{"compound": "Ta3Co7NiAl", "space_group": "P3m1", "method": "DFT-r2SCAN", "unit-cell volume (12 atoms) [Å³]": 151.6, "volume per atom [Å³]": 12.63}